Computed values

| Crystal | Space group | System | Method | Remark | Surface energy per unit area [J/m^2] |
|---|---|---|---|---|---|
| (1 1 $\bar{1}$)-oriented Ag$_3$SeF$_2$ surface | No. 14 | - | r2SCAN+rVV10 | - | 0.45 |
| (0 1 0)-oriented Ag$_2$GeS$_3$ surface | No. 14 | thickness t = 9.7 Å | MACE-MPA-0 (machine-learned potential) | - | 0.18 |
| Cs2Pb2O3 | I213 | (100) surface | r2SCAN+rVV10 | - | 0.45 |
| (1 1 0)-oriented ZnSiSbAs surface | No. 9 | - | r2SCAN meta-GGA | may be polar | 0.80 |
| (10$\bar{1}$0)-oriented MgTaN$_2$ surface | No. 194 | - | r2SCAN meta-GGA | - | 1.73 |
| (0 1 0)-oriented Zr$_2$ZnAl surface | No. 38 | thickness t = 8.4 Å | r2SCAN+rVV10+SOC | doubtful: it includes the strain energy of another functional's geometry | 2.01 |
| (21$\bar{3}$0)-oriented Fe$_2$Ni surface | No. 164 | - | r2SCAN meta-GGA | - | 2.39 |
| UCs<sub>2</sub>F<sub>7</sub> | P2<sub>1</sub>/c | (100) facet | r2SCAN+rVV10 | - | 0.21 |
| (1 1 1)-oriented Si$_2$(CN$_2$)N$_2$ surface | No. 41 | - | r2SCAN+rVV10 | may be polar | 1.82 |
| (1 0 0)-oriented Ag$_2$Cu(SO$_4$)F$_2$ surface | No. 8 | - | r2SCAN meta-GGA | may be polar | 0.40 |
| (0 0 1)-oriented Li$_9$BiSb$_2$ surface | No. 71 | thickness t = 6.9 Å | WC | doubtful: it includes the strain energy of another functional's geometry | 0.73 |
| (0001)-oriented Nb$_2$C surface | No. 164 | top layer Nb, then C | r2SCAN meta-GGA | - | 2.62 |
| BaFe2(SeO3)4 | P2/c | (001) surface, ending in O (out of SeO) over half a plane of Ba, Se (out of SeO) and O | r2SCAN+U | - | 0.60 |
| (2 1 1)-oriented Ta$_4$H$_3$ surface | No. 220 | - | r2SCAN meta-GGA | - | 2.18 |
| YAlGeO5 | Pbam | (010) surface, ending in 2 O over Y | r2SCAN meta-GGA | - | 1.86 |
| HgSnAs2 | I-42d | (103) surface | r2SCAN meta-GGA | - | 0.44 |
| (11$\bar{2}$0)-oriented W$_2$Si$_3$O$_{12}$ surface | No. 167 | - | r2SCAN meta-GGA | - | 1.08 |
| Fe8Al | R-3 | (10-10) surface | r2SCAN meta-GGA | - | 2.42 |
| (1 0 0)-oriented Ti$_2$BN surface | No. 63 | thickness t = 7.8 Å | HSE12s | doubtful: it includes the strain energy of another functional's geometry | 3.16 |
| (1 1 0)-oriented cubic Zr$_2$C surface | - | top layer a half layer of C, then Zr | r2SCAN meta-GGA | - | 2.50 |
| CePdIn4 | Cmcm | (001) surface, ending in half a plane of CePdIn over In | r2SCAN meta-GGA | - | 1.01 |
| (11$\bar{2}$3)-oriented LiGe surface | No. 166 | - | r2SCAN meta-GGA | - | 0.42 |
| Sr7NiGa16Te16Se16 | P2 | (100) surface, no spin | r2SCAN meta-GGA | - | 0.34 |
| (0 0 1)-oriented MgHgZn$_2$S$_4$ surface | No. 121 | - | r2SCAN+rVV10 | - | 0.82 |